Q: What does r²SCAN+rVV10 give for HfSn2S2Se4 (P3m1)?
A: The softest optical mode frequency at q = 0 (negative if unstable) is 17.78 cm^-1.

Q: What does r²SCAN+rVV10 give for C₁₃H₁₅N₃O₂ (P-1)?
A: The formation energy is -0.17 eV atom⁻¹.

Task: estimate the r²SCAN+rVV10 result for La₆P₃OS₂ (C2/m).
Answer: elastic stiffness constant C11 179 GPa, elastic stiffness constant C12 38.7 GPa, elastic stiffness constant C13 36.5 GPa, elastic stiffness constant C22 147 GPa, elastic stiffness constant C23 75.0 GPa and elastic stiffness constant C33 143 GPa

Task: estimate the PBEsol result for TaV₂N₃ (R32) (remark: without LO-TO splitting).
Answer: highest optical phonon frequency at Γ 680 cm^-1

Task: estimate the r2SCAN result for Pa3Cu2Si4 (C2/m).
Answer: partial DOS of Pa 6d states at E_F per eV and Pa atom 0.42, partial DOS of Pa 5f states at E_F per eV and Pa atom 1.74, partial DOS of Cu 3d states at E_F per eV and Cu atom 0.092 and partial DOS of Si 3p states at E_F per eV and Si atom 0.10

Q: What does HSE06 give for Eu_Sr in Sr₂ScGaO₅ (Ima2)?
A: The donor level (+/0) above E_v is 2.60 eV and the donor ionization energy (+/0) is 1.90 eV.

Task: estimate the r2SCAN result for La₂Pt₄SnSb₃ (P-4m2).
Answer: reflectance at 450 nm 44 %, reflectance at 550 nm 51 %, reflectance at 633 nm 49 % and reflectance at 650 nm 48 %

Q: What does r²SCAN+rVV10 give for 1T-hafnium(IV) telluride (300 K)?
A: The κ-weighted median phonon group velocity for transport along the most conductive direction is 1.4 km s⁻¹ and the κ-weighted median phonon lifetime for transport along the most conductive direction is 23 ps.